Computed values

According to r2SCAN+rVV10, SrNaAs (P-62m, No. 189) has a Δa/a (%) per 1% ΔV/V of 0.36 and a Δc/c (%) per 1% ΔV/V of 0.28.
At the sX-LDA level, layered perovskite NiK₂F₄(001) (slab thickness = 6.5 Å) (remark: not the ground state) shows a theoretical band gap of 7.04 eV.
According to r2SCAN+rVV10 shifted to the HSE06 gap, C₈H₄N₂ (P2₁/c, No. 14) has a n∞ of 1.86, an optical permittivity ε_opt of 3.48, an index of refraction at 589 nm of 1.94, a Δn(λ → ∞) of 0.476, a Δn at 589 nm of 0.549 and an Abbe's number of 15.
According to HSE06, Th(CO3)2 (C2/c) has a theoretical smallest direct gap of 6.55 eV, a theoretical band gap with SOC of 6.54 eV and a theoretical Eg^dir (with SOC) of 6.58 eV.